{"formula": "CN", "sg": "Pnnm, No. 58", "xc": "r2SCAN meta-GGA", "mean Bader charge on carbon atoms [e]": 1.16, "mean Bader charge on nitrogen atoms [e]": -1.16}
{"formula": "C5H8BrIN2OS", "sg": "P-1, No. 2", "xc": "r2SCAN+rVV10", "mean Bader charge on bromine atoms [e]": -0.52}
{"formula": "CaMn4P12", "sg": "Im-3", "xc": "r2SCAN meta-GGA", "mean Bader charge on calcium atoms [e]": 1.44, "mean Bader charge on manganese atoms [e]": 0.70, "mean Bader charge on phosphorus atoms [e]": -0.35}
{"formula": "K2NaMoF6", "sg": "Fm-3m", "xc": "r2SCAN+U", "mean Bader charge on potassium atoms [e]": 0.91, "mean Bader charge on sodium atoms [e]": 0.90, "mean Bader charge on molybdenum atoms [e]": 2.13, "mean Bader charge on fluorine atoms [e]": -0.81}